Calculated properties

Calculations on C10H18N8O14U (P-1) with r2SCAN+rVV10 yield a principal EFG component V_zz at the U site of 106 ×10²¹ V/m² and a U-site field-gradient asymmetry parameter of 0.13.
With DFT-HSE06, we obtain for IrNi3O6 (R3) a calculated minimum direct band gap of 1.24 eV, a ρ_calc of 7.69 g cm⁻³ and an energy relative to competing phases of 57 meV per atom.